Calculations on trigonal ZrWNb₂N₄ (P3m1) with HSE06 yield a unit cell volume of 85.04 Å³ and a number of atoms in the cell of 8.
Calculations on orthorhombic ZrGe (Pnma) with r2SCAN yield a unit cell volume of 150.4 Å³ and a number of atoms in the cell of 8.
Calculations on RuSn (Pm-3m) with r2SCAN+SOC yield a unit cell volume (2 atoms) of 32.97 Å³ and a volume per atom of 16.49 Å³.
With PBEsol, we obtain for tetragonal Fe₂Co₃Ni₃ (P4̄m2) a unit cell volume (Z = 1) of 84.55 Å³.
With r2SCAN, we obtain for trigonal Zr₂Ni₄GaSb (P3̄m1) a unit cell volume of 121.0 Å³ and a number of formula units Z of 1.
With PBEsol, we obtain for CsCl-type AgLi (Pm3̄m) a unit cell volume (Z = 1) of 29.94 Å³.
Calculations on CrSnO2 (P63/mmc) with PBEsol yield a unit cell volume (8 atoms) of 104.9 Å³.
With rVV10, we obtain for Al3VO4Cl4 (Fmm2) a unit cell volume of 743.6 Å³ and a number of formula units Z of 4.
With r2SCAN, we obtain for orthorhombic CuZnAlSe₃ (C222₁) a unit cell volume (24 atoms) of 527.5 Å³.
Calculations on monoclinic LaYSn₂ (Pm) with r2SCAN+SOC yield a unit cell volume of 119.9 Å³ and a number of atoms in the cell of 4.
With HSE06, we obtain for rhombohedral YNb₃Al₈ (R3m) a unit cell volume (hexagonal axes) of 602.6 Å³ and a number of atoms in the cell of 36.
Calculations on monoclinic WO₃ (P2₁/c) with HSEsol yield a unit cell volume of 431.0 Å³ and a number of atoms in the cell of 32.
With rev-vdW-DF2, we obtain for hexagonal MoTaS₄ (P6̄m2) a unit cell volume of 111.6 Å³, a number of formula units Z of 1 and a volume per atom of 18.60 Å³.
With PBE, we obtain for rhombohedral Sb (R3̄m) a unit cell volume (hexagonal axes, 6 atoms) of 191.7 Å³.
With PET-OMat-S (machine-learned potential), we obtain for monoclinic NiCu₃Ag (Cm) a unit cell volume (10 atoms) of 127.3 Å³.
Calculations on beta-SrCN₂ (R3̄m) with rev-vdW-DF2 yield a unit cell volume (hexagonal axes) of 208.9 Å³, a number of atoms in the cell of 12 and a volume per atom of 17.41 Å³.